Computed values

[PBEsol] cubic PbRhHfLi (F-43m, cubic): hole mass (harmonic mean over directions) = 0.560 m_e, shear modulus (Hill average) = 59.23 GPa, Young's modulus (Hill average) = 154.4 GPa, elastic constant C11 = 180.6 GPa, elastic constant C12 = 105.7 GPa
[r2SCAN] rhombohedral Hf4Y3LaO14 (R-3m, rhombohedral), -1.5% equibiaxial strain in (0001), other strain components zero (remark: doubtful): hole mass (harmonic mean over directions) = 0.778 m_e
[r2SCAN+D4] Be2Zn3Te5 (R3m): hole mass (harmonic mean over directions) = 0.289 m_e
[rVV10] C4H4I2CdN2 (C2/c): hole mass (harmonic mean over directions) = 0.635 m_e, shear modulus (Hill average) = 6.39 GPa, Young's modulus (Hill average) = 16.99 GPa, Poisson's ratio (Hill average) = 0.329
[r2SCAN] y-Y2Si2O7, (001) plane strained biaxially by -2% (remark: doubtful): hole mass (harmonic mean over directions) = 4.447 m_e
[AM05] Sr2AlO3H (I4mm): hole mass (harmonic mean over directions) = 1.213 m_e
[LDA] hexagonal BeLiAs (P63mc, hexagonal): hole mass (harmonic mean over directions) = 0.221 m_e
[vdW-DF3-opt1] monoclinic AlBi2S4Cl (C2/m, monoclinic) (remark: doubtful: it relaxed to a cell whose proportions differ from the given one's by over 8%): hole mass (harmonic mean over directions) = 0.624 m_e